Computed values

r2SCAN+rVV10 predicts that Pb2Pt3O8 in C2/m has a hole DOS effective mass of 3.3 m₀, an effective density of states at the valence band edge at 300 K of 1.5e+20 per cm³ and an energy separation ΔE to the next valence band of 0.46 eV. r2SCAN+U+rVV10 predicts that HgV₂Cl₄ in C2/m, No. 12 has a hole DOS effective mass of 5.8 m₀, an effective density of states at the valence band edge at 300 K of 3.5e+20 per cm³ and a VB1–VB2 splitting in the spin channel of the VBM of 0.34 eV.